Simulation summary

PBE+U run on Tl5CoF8 (R-3m) finished: total magnetic moment = 0.00 μB per formula unit
r2SCAN run on HoGaO3 (Cmcm) (remark: 4f moments left out) finished: magnetic moment = 0.00 μB per formula unit
PBEsol run on GdSiO (C2/m) finished: total magnetization = 0.00 μB per formula unit
PBE+U run on sodium iron trifluoride (NaFeF3) (Cmcm) finished: net moment = 0.00 μB/formula unit
r2SCAN run on Pd8As (Cmmm) finished: net magnetic moment = 0.00 μB/formula unit
optB88-vdW run on Cr2MoRh9 (P-3m1) (remark: another spin order may be lower) finished: magnetic moment per formula unit = 3.15 μB
HSE06+D3 run on copper(II) metaarsenite (CuAs2O4) (P42/mbc) (remark: the magnetic order is undecided) finished: total magnetic moment per formula unit = 1.00 μB
r2SCAN run on ThRuSi (P4/nmm) finished: total magnetic moment per formula unit = 0.21 μB
PBE run on CsGaCl4 (P4/nbm) finished: magnetic moment = 0.00 μB/formula unit
r2SCAN+U run on Ni2TiO4 (Fd-3m) finished: total spin moment per formula unit = 4.00 μB
r2SCAN run on CsB2C4N (Amm2) finished: magnetic moment = 0.00 μB per formula unit
PBEsol run on NaMoGa2F6 (Fm-3m) (remark: another spin order may be lower) finished: net magnetic moment = 3.0 μB per formula unit